r2SCAN predicts that RuAuCaSi2 (space group I-4m2) has a density of states within about 0.2 eV of the Fermi level of 0.467 states/eV per atom. r2SCAN predicts that amorphous CoNiB (atomic ratio Co:Ni:B = 49:35:16) (remark: a learned potential made the glass; some cells are partly ordered) has a harmonic heat capacity (100 K) of 0.232 J/(g K), a harmonic heat capacity (150 K) of 0.322 J/(g K), a harmonic heat capacity (200 K) of 0.374 J/(g K), a harmonic heat capacity (250 K) of 0.407 J/(g K), a harmonic heat capacity (300 K) of 0.428 J/(g K) and a harmonic heat capacity (400 K) of 0.452 J/(g K). r2SCAN predicts that USbN (space group P4/nmm) has a sizes of spin moments (with spin-orbit coupling, U) of 1.22 μB. r2SCAN predicts that KCa4B3O9 (space group Ama2) has an electron density of states mass of 0.56 m_e, an effective density of conduction states at 300 K of 1.1e+19 per cm³, a distance to the next conduction band of 0.57 eV, a hole mass of 5.1 m_e, a hole density of states mass of 5.4 m_e and an effective density of valence states at 300 K of 3.1e+20 per cm³. TASK gives C4H10Se (space group P1) (+1.5% (010) biaxial strain, out-of-plane dimension fixed) a computed band gap of 5.13 eV. r2SCAN gives AuPdHfMg (space group F-43m) a colour CIELAB (L*) of 72, a colour CIELAB (a*) of 5, a colour CIELAB (b*) of 10 and a colour CIELAB (C*) of 11. r²SCAN+rVV10 gives AuAgS2 (space group C2/m) (for T = 300 K) a frequency below which heat is carried in 100 nm grains (50%) of 69 cm-1 and a frequency below which heat is carried in 100 nm grains (90%) of 237 cm-1. r2SCAN gives U2LiKS5 (space group I4/mcm) a quadrupole coupling size (Li) of 0.072 MHz and a highest NQR line (Li) of 0.036 MHz. r2SCAN predicts that Pr2Zn6Ge3 (space group P-62m) has a mean on site force constant (Pr) of 108 N/m, a mean on site force constant (Zn) of 79 N/m and a mean on site force constant (Ge) of 133 N/m. r2SCAN predicts that TiAlN2 (space group R-3m) has a shear modulus of 209 GPa and a Young's modulus of 502 GPa. Measurements on Ti0.5Al0.5N (alloy) find a Young's modulus of 450 GPa (film, approximate, sputtered coating, residual stress -1.5 GPa). PBEsol gives GdAu2Ge2 (space group I4/mmm) a volume of 19.5 Å³/atom. r²SCAN+rVV10 with HSE06 band edges gives F on Se's site in MgZnSe2 (space group I-42d) (in the growth that favours it most) a formation energy with Fermi level at valence band top (charge +1) of -0.25 eV, a formation energy with Fermi level at valence band top (charge 0) of 2.49 eV and a formation energy with Fermi level at valence band top (charge -1) of 4.33 eV. r²SCAN+rVV10 predicts that MnS2 (space group P-3m1) has a gap slope with pressure of -38.0 meV/GPa, a computed gap slope with log volume of 1.05 eV, a computed least direct gap slope with log volume of 1.10 eV, a log moment slope with log volume of 0.26 and a hydrostatic bulk modulus of 27.6 GPa. Measurements on MnS2 (hauerite, Pa-3) find a bulk modulus of 76 GPa (static compression). r2SCAN predicts that USr2O5 (space group P21/c) has a computed band gap of 2.43 eV. r²SCAN with HSE06 band edges predicts that interstitial Zr in Hf3ZrO8 (space group I-42m) (remark: further charges may be stable) has a unpaired electrons (charge +4) of 0.00, a unpaired electrons (charge +3) of 1, a unpaired electrons (charge +2) of 0.00, a unpaired electrons (charge +1) of 1 and a unpaired electrons (charge 0) of 0.00. r²SCAN+U predicts that Ni2BiBP2O10 (space group P21/m) has a shear modulus of 65 GPa and a Young's modulus of 166 GPa. PBEsol gives Cd4SeTe3 (space group P3m1) a lowest optical phonon at the zone centre (negative if imaginary) of 23.38 cm⁻¹, a mean lattice thermal conductivity at 300 K of 3.914 W/(m K), a lattice thermal conductivity across the c axis at 300 K of 3.950 W/(m K), a lattice thermal conductivity along the c axis at 300 K of 3.841 W/(m K) and a mean lattice thermal conductivity at 300 K with a single isotope of each element of 3.963 W/(m K). r2SCAN predicts that BeNaF3 (space group C2/c) has a nearest neighbours (Be–F) of 1.50 Å and a nearest neighbours (Na–F) of 2.21 Å. r2SCAN gives Ag2W2O7 (space group C2/m) an electron density of states mass of 6.9 m_e, an effective density of conduction states at 300 K of 4.5e+20 per cm³, a distance to the next conduction band of 0.33 eV, a hole mass of 1.3 m_e, a hole density of states mass of 1.6 m_e and an effective density of valence states at 300 K of 5.2e+19 per cm³. r²SCAN+rVV10 gives the (100) surface of Ba3MgO (space group Pm-3m) (ending in Ba2O over BaMg) a work function of 2.38 eV. HSE06 gives AlGa5As6 (space group C222) an energy of formation of -0.49 eV/atom. r2SCAN gives Sc5Y4 (space group Fmmm) a log moment slope with log volume of 0.84 and a hydrostatic bulk modulus of 44.6 GPa. r2SCAN predicts that a random alloy of B0.923Ga0.077N (space group F-43m) has a volume of 6.2 Å³/atom. DD-r²SCANH+SOC gives Zn5S2SeTe2 (space group Cm) (-1% biaxial strain in the (001) plane) a computed band gap of 2.24 eV. MACE-MPA-0+D3(BJ) (machine-learned potential) gives rhombohedral Sb2Te3 (+0.8% [1-100] uniaxial strain) an energy relative to the unstrained cell of 0.223 meV/atom and a uniaxial stress, positive in tension of 0.285 GPa. rev-vdW-DF2 gives GaInSSe (space group Cm) a hole mass (harmonic mean over directions) of 0.358 m_e, a shear modulus (Hill average) of 19.48 GPa, a Young's modulus (Hill average) of 48.16 GPa and a Poisson's ratio (Hill average) of 0.236. r²SCAN+U and HSE06 predicts that SnCr2SrO6 (space group R3) has a strongest infrared line of 451 cm-1, a strongest infrared line's intensity of 2516 km/mol, a total infrared intensity of 8183 km/mol and a highest polar longitudinal frequency of 729 cm-1. r²SCAN+U gives Mn3Ni3Te2O16 (space group Cm) an elastic constant (C44) of 69.5 GPa, an elastic constant (C55) of 70.4 GPa, an elastic constant (C66) of 72.7 GPa, an elastic constant (C15) of 10.6 GPa, an elastic constant (C25) of 1.0 GPa and an elastic constant (C35) of 12.2 GPa. r2SCAN gives Mg6NiAu5 (space group Cmmm) an interband ε2 (3 eV) of 4.2 and an interband ε2 (5 eV) of 2.6. PBEsol predicts that Zr6Ge2N (space group P-31m) has a volume of 19.9 Å³/atom. r2SCAN predicts that Bi2Ti4Sb5As (space group Amm2) has a lowest optical phonon at the zone centre (negative if imaginary) of 60.74 cm⁻¹. r2SCAN gives RbNa2Ge17 (space group Fd-3m) a colour CIELAB (L*) of 69, a colour CIELAB (a*) of -4, a colour CIELAB (b*) of -8 and a colour CIELAB (C*) of 9.